Q: What does HSE06 give for Ag2GeHgTe4 (#82)?
A: The theoretical band gap is 0.52 eV.

Q: What does HSE06 give for Ba2CP2Sc2 (#139) (with the lattice vectors of Ba2Sc2P2O)?
A: The theoretical band gap is 0.00 eV.

Task: estimate the HSE06 result for Ge2Rh5Si (100) (#55) (8.1 Å thick film).
Answer: theoretical band gap 0.00 eV

Task: estimate the r2SCAN result for the silver selenide Ag8Se (#139).
Answer: theoretical band gap 0.00 eV

Task: estimate the HSE12s result for W6PtAl intermetallic (#200) (with the lattice vectors of Nb6PtAl).
Answer: theoretical band gap 0.00 eV

Q: What does HSE06 give for a random solid solution of BaCrxCo1−xP2O7 (x = 0.5) (#2)?
A: The theoretical band gap is 3.44 eV.

Task: estimate the HSE06 result for the lithium niobium vanadium oxide Li3Nb2VO6 (#12).
Answer: theoretical band gap 1.15 eV

Task: estimate the HSE06 result for Ge3Si2Sn3 (#8) (+1% isotropic strain within the (001) plane).
Answer: theoretical band gap 0.65 eV